Computed values

With DFT (r2SCAN), we obtain for LaPd$_4$Se$_2$ (P4$_2$/mnm, tetragonal) a permittivity at 633 nm (ε1) of 1.9 and a permittivity at 633 nm (ε2) of 19.
With DFT (r2SCAN), we obtain for Ag$_3$AuZn$_2$ (C2/m, monoclinic) a permittivity at 633 nm (ε1) of -18 and a permittivity at 633 nm (ε2) of 7.5.
Calculations on Zr$_2$PdZn (P4/mmm, tetragonal) with DFT (r2SCAN) yield a permittivity at 633 nm (ε1) of -6.5 and a permittivity at 633 nm (ε2) of 20.
Calculations on BaAg$_2$Ga$_2$ (P4/nmm, tetragonal) with DFT (r2SCAN) yield a permittivity at 633 nm (ε1) of -12 and a permittivity at 633 nm (ε2) of 16.
Calculations on Sr$_2$AgGa$_4$Al$_3$ (P$\bar{4}$m2, tetragonal) with DFT (r2SCAN) yield a permittivity at 633 nm (ε1) of 2.3 and a permittivity at 633 nm (ε2) of 19.
Calculations on Fe$_2$RuGa (F$\bar{4}$3m, cubic) with DFT (r2SCAN) yield a permittivity at 633 nm (ε1) of 7.2 and a permittivity at 633 nm (ε2) of 34.
With r2SCAN+U, we obtain for A-site-ordered perovskite GdCu$_3$Mn$_4$O$_{12}$ a permittivity at 633 nm (ε1) of 6.0 and a permittivity at 633 nm (ε2) of 3.7.
With r2SCAN+rVV10, we obtain for Ba$_6$Sn$_2$NS (Fm$\bar{3}$m, cubic) a permittivity at 633 nm (ε1) of 9.1 and a permittivity at 633 nm (ε2) of 7.8.